Calculated properties

HfWMn2 (space group P4/mmm, #123) by DFT (r2SCAN) -> energy above hull 198 meV/atom, cohesive energy 5.14 eV/atom, states at Fermi level 0.25 per eV per atom, unenhanced Sommerfeld coefficient 2.40 mJ/(mol K²), density 13.74 g/cm³, formation energy with spin-orbit coupling 0.050 eV/atom
Nb5W4 (space group I4/mmm, #139) by DFT (r2SCAN) -> energy above hull 14 meV/atom, cohesive energy 7.15 eV/atom, states at Fermi level 0.70 per eV per atom, unenhanced Sommerfeld coefficient 14.85 mJ/(mol K²), density 13.06 g/cm³, formation energy with spin-orbit coupling -0.027 eV/atom
Zr2IrCu (space group Fm-3m, #225) by DFT (r2SCAN) -> energy above hull 90 meV/atom, cohesive energy 6.15 eV/atom, states at Fermi level 0.78 per eV per atom, unenhanced Sommerfeld coefficient 7.40 mJ/(mol K²), density 10.32 g/cm³, formation energy with spin-orbit coupling -0.552 eV/atom
Sr3Al2 (space group Cmmm) by DFT (r2SCAN) -> energy above hull 46 meV/atom, cohesive energy 2.68 eV/atom, states at Fermi level 0.91 per eV per atom, unenhanced Sommerfeld coefficient 10.75 mJ/(mol K²), density 2.74 g/cm³
Zn-alloyed NiIn (Zn site fraction 5/12 on the In sublattice) by DFT (r2SCAN) (remark: it fails the test of stability) -> volume change on forming from the elements -1.68 %, heat of formation -0.172 eV/atom, energy above competing phases 0.063 eV/atom
Nb5Mo4Co (space group P4/mmm), (110) surface, 4.5 Å film by PBEsol+DMFT -> electronic heat capacity coefficient γ 31.10 mJ/(mol K²)
BaSrAg2P2 (space group P-3m1) by r²SCAN+rVV10 -> isochoric heat capacity (50 K) 62.4 J/(mol K), isochoric heat capacity (100 K) 108.0 J/(mol K), isochoric heat capacity (200 K) 135.6 J/(mol K), isochoric heat capacity (298 K) 142.8 J/(mol K), isochoric heat capacity (600 K) 148.2 J/(mol K), isochoric heat capacity (1000 K) 148.8 J/(mol K)
Cu2Sb with Zn on 2 of 8 Sb sites by DFT (r2SCAN) -> volume change on forming from the elements -8.07 %, heat of formation 0.0524 eV/atom, energy above competing phases 0.070 eV/atom
Sr2RhCu3As4 (space group P-4m2, #115) by DFT (r2SCAN) -> energy above hull 115 meV/atom, cohesive energy 3.84 eV/atom, states at Fermi level 0.37 per eV per atom, unenhanced Sommerfeld coefficient 8.6 mJ/(mol K²), density 6.82 g/cm³
LiY2Si2 (space group P4/mbm) by DFT (r2SCAN) -> energy above hull 53 meV/atom, cohesive energy 4.54 eV/atom, states at Fermi level 0.53 per eV per atom, unenhanced Sommerfeld coefficient 6.25 mJ/(mol K²), density 3.71 g/cm³
AgInCr4Se8 (space group F-43m, #216) by DFT (r2SCAN) -> isochoric heat capacity (50 K) 99 J/(mol K), isochoric heat capacity (100 K) 218 J/(mol K), isochoric heat capacity (200 K) 305 J/(mol K), isochoric heat capacity (298 K) 328 J/(mol K), isochoric heat capacity (600 K) 343 J/(mol K), isochoric heat capacity (1000 K) 347 J/(mol K)
TiPtSi (space group P63mc, #186) by PBEsol+DMFT -> electronic heat capacity coefficient γ 3.078 mJ/(mol K²)
Ca5Ge3F (space group I4/mcm, #140) by DFT (r2SCAN) -> energy above hull 0.0 meV/atom, cohesive energy 3.87 eV/atom, states at Fermi level 0.41 per eV per atom, unenhanced Sommerfeld coefficient 8.82 mJ/(mol K²), density 3.36 g/cm³
Zr31InGa16 (space group Fmm2, #42) by r²SCAN, harmonic, at constant volume -> harmonic heat capacity at 298 K by r2SCAN 1142 J/(mol K)
TmPd2Si2 (space group I4/mmm, #139) by DFT (r2SCAN) -> vibrational entropy (50 K) 18.0 J/(mol K), vibrational entropy (100 K) 56.5 J/(mol K), vibrational entropy (200 K) 118.0 J/(mol K), vibrational entropy (298 K) 162.0 J/(mol K), vibrational entropy (600 K) 245.0 J/(mol K), vibrational entropy (1000 K) 307.5 J/(mol K)
Ca2Ag2Si (space group Immm, #71) by DFT (r2SCAN) -> energy above hull 71 meV/atom, cohesive energy 3.26 eV/atom, states at Fermi level 0.28 per eV per atom, unenhanced Sommerfeld coefficient 3.25 mJ/(mol K²), density 4.75 g/cm³